First-principles data

Within r²SCAN+rVV10, ZrHfS₃Te (space group P3m1, trigonal) is found to have a unit-cell volume of 149.5 Å³ and a number of formula units Z of 1.

Within Stillinger-Weber (force field), Cd₆S₄TeSe (space group R3, rhombohedral) is found to have a volume of the conventional unit cell (hexagonal axes) of 961.0 Å³ and a number of formula units Z of 3.

Ag₂MgZr₂F₁₄ (space group C2/m, monoclinic) was studied in r²SCAN, where its volume of the unit cell (Z = 2) equals 544.2 Å³.

rock-salt aluminum nitride was studied in SevenNet-0 (machine-learned potential), where its conventional cell volume (Z = 4) equals 67.11 Å³.

Within PET-OMat-S (machine-learned potential), rock-salt lead(II) telluride is found to have a unit-cell volume (Z = 4) of 283.9 Å³.

MgTiTeO₆ (space group P312, trigonal) was studied in SevenNet-l3i5 (machine-learned potential), where its volume of the conventional unit cell (9 atoms) equals 104.4 Å³.

Fe3NiB4 (space group Pmn21) was studied in PBEsol, where its cell volume equals 123.4 Å³ and its number of atoms in the cell equals 16.

Within r²SCAN, K2Mg4TiF14 (space group C2/m) is found to have a unit cell volume (84 atoms) of 1053 Å³.

LaScPt (space group I4/mmm, tetragonal) was studied in BEEF-vdW, where its conventional cell volume equals 303.5 Å³, its number of formula units Z equals 4 and its volume per atom equals 25.29 Å³.

B2 PdAl was studied in r²SCAN, where its volume of the unit cell (Z = 1) equals 28.42 Å³ and its volume per atom equals 14.21 Å³.

Within MACE-MPA-0 (machine-learned potential), Sr₂H₂O₂ClBr (space group P3m1, trigonal) is found to have a conventional cell volume (8 atoms) of 160.5 Å³.

Within MACE-MPA-0+D3(BJ) (machine-learned potential), CaSn₃S₄ (space group Pm-3m, cubic) is found to have a volume of the conventional unit cell (Z = 1) of 191.8 Å³ and a volume per atom of 23.98 Å³.